DFT results

LDA gives Sb2AsPF (C2/m) a unit cell volume (Z = 4) of 423.9 Å³.

rSCAN predicts that lanthanum trialuminide (Pm-3m, #221) has a unit cell volume of 87.89 Å³ and a number of atoms in the cell of 4.

TPSS predicts that SrAg$_2$Ga$_3$ (P6/mmm, #191) has a unit cell volume of 120.9 Å³ and a number of atoms in the cell of 6.

r2SCAN+D3(BJ)-ATM predicts that CuMgZnAlS$_4$ (I-4, #82) has a unit cell volume (16 atoms) of 311.6 Å³.